DFT results

tetragonal Ge5AsTe4 (space group I4/mmm, No. 139) | r²SCAN+rVV10 | plasma frequency along the a axis 5.58 eV | Drude plasma frequency for E ∥ b 5.58 eV | c-axis plasma frequency 2.26 eV | plasma frequency maximized over polarization directions 5.58 eV
SrSc2O4 (space group Pnma) | r2SCAN meta-GGA | elastic stiffness C44 92.2 GPa | elastic stiffness C55 86.8 GPa | elastic stiffness C66 82.0 GPa